Simulation summary

Crystal & Symmetry & Method & Result \\
\hline
AgCu2PS4 & Pmn21 & r2SCAN & refractive index for polarisation parallel to the a-axis 2.766; refractive index for light polarized along the b axis 2.786; index of refraction for c-polarized light 2.842 \\
Sn2IF3 & C2221, #20 & r2SCAN & refractive index for polarisation parallel to the a-axis 2.194; refractive index for light polarized along the b axis 1.989; index of refraction for c-polarized light 2.160 \\
AgLaCaF6 & P3, #143 & r2SCAN & n (E ⊥ c) 1.638; index of refraction for c-polarized light 1.647 \\
MgHgSe2 & Pmn21 & r2SCAN & refractive index for polarisation parallel to the a-axis 2.660; refractive index for light polarized along the b axis 2.539; index of refraction for c-polarized light 2.559 \\
C6H15NO8 & P21, #4 & r2SCAN & refractive index for polarisation parallel to the a-axis 1.500; refractive index for light polarized at θ = 1° from z and φ = 180° from x 1.566; refractive index for light polarized along the b axis 1.581 \\
tungsten tetrachloride oxide (WOCl4) & I4, #79 & r2SCAN & n (E ⊥ c) 2.070; index of refraction for c-polarized light 1.966 \\
Mo2WS6 & P-6m2, #187 & r2SCAN and r2SCAN+rVV10 & n (E ⊥ c) 3.709; index of refraction for c-polarized light 2.225 \\
Mo3Zn2O8 & P63mc, #186 & r2SCAN & n (E ⊥ c) 2.659; index of refraction for c-polarized light 2.124 \\
HgP2 & R3m, #160 & r2SCAN & n (E ⊥ c) 4.434; index of refraction for c-polarized light 3.322 \\
Au2(SeO3)2(SeO4) & Cmc21 & r2SCAN & refractive index for polarisation parallel to the a-axis 2.056; refractive index for light polarized along the b axis 2.331; index of refraction for c-polarized light 1.843 \\
BeHgTe2 & Pmc21, #26 & r2SCAN and r2SCAN+rVV10 & refractive index for polarisation parallel to the a-axis 2.975; refractive index for light polarized along the b axis 3.088; index of refraction for c-polarized light 3.067 \\
ordered In0.5Al0.5N & I-42d, #122 & r2SCAN & n (E ⊥ c) 2.378; index of refraction for c-polarized light 2.346 \\
ZrSrBaS4 & I4mm, #107 & r2SCAN & n (E ⊥ c) 2.582; index of refraction for c-polarized light 2.455 \\
Nb3LaO9 & C2, #5 & r2SCAN & refractive index for light polarized along the b axis 2.266; refractive index for light polarized at θ = 20° from z and φ = 0° from x 2.294; refractive index for light polarized at θ = 70° from z and φ = 180° from x 2.323 \\
ordered BaGe2.5Si1.5O9 & P-6, #174 & r2SCAN & n (E ⊥ c) 1.721; index of refraction for c-polarized light 1.704 \\
AsS2 & C2, #5 & r2SCAN and r2SCAN+rVV10 & refractive index n_z for z-polarised light 2.283; refractive index for light polarized along the b axis 2.723; refractive index for polarisation parallel to the a-axis 3.003 \\